First-principles data

[PBEsol] Hf2NbMo3 (R-3m): unit-cell volume (hexagonal axes) = 322.6 Å³, number of formula units Z = 3, volume per atom = 17.92 Å³
[BLYP] C15 YbAl2: volume of the unit cell = 510.5 Å³, number of atoms in the cell = 24, volume per atom = 21.27 Å³
[r2SCAN+rVV10] trigonal Si2B7C2P7 (P3m1): cell volume = 204.1 Å³, number of atoms in the cell = 18, volume per atom = 11.34 Å³
[r2SCAN+rVV10] tetragonal ThSnPo (P4/nmm): volume of the conventional unit cell = 185.7 Å³, number of atoms in the cell = 6, volume per atom = 30.95 Å³
[r2SCAN+rVV10] orthorhombic Ag(NH3)CN (Pbcm): volume of the conventional unit cell (Z = 4) = 297.6 Å³
[PBE] Cs3AgO (P63/mmc): unit cell volume (10 atoms) = 439.4 Å³
[PET-MAD-S 1.6 (machine-learned potential)] tetragonal Sn2O (P4_2/mnm): unit cell volume (6 atoms) = 127.8 Å³, volume per atom = 21.30 Å³
[revPBE] Zr3AlC2 MAX phase: unit cell volume (12 atoms) = 194.5 Å³